Compound & Symmetry & Theory & Unit cell volume (Z = 1) [Å³] \\
\hline
Ag$_{2}$Pt$_{3}$ & No. 164 & MS0 & 76.87 \\